DFT results

Compound  Space group  Theory  Result
LiTaO₂  P6₃/mmc, hexagonal  r²SCAN  unit cell volume (8 atoms) 75.84 Å³
MoN  P-6m2  PBEsol  cell volume V 197.4 Å³; number of atoms in the cell 20
AuAlSe2  P63/mmc  PBE  unit cell volume 189.2 Å³; number of formula units Z 2
Ba₂Au₄Zn₃Ga  P4̄m2, tetragonal  SevenNet-0 (machine-learned potential)  conventional cell volume (10 atoms) 235.3 Å³; volume per atom 23.53 Å³
Cs₂ZnSn₄  Pmmn, orthorhombic  PBE  unit-cell volume (Z = 2) 562.5 Å³
K3Sm(BO3)2  Pnma  r²SCAN  cell volume V (Z = 4) 713.8 Å³
Zr₂GeSiSe₈  Pmmm, orthorhombic  PBEsol  volume of the unit cell 290.8 Å³; number of formula units Z 1; volume per atom 24.23 Å³
BaTlSb  P63mc  PBEsol  cell volume V 222.9 Å³; number of atoms in the cell 6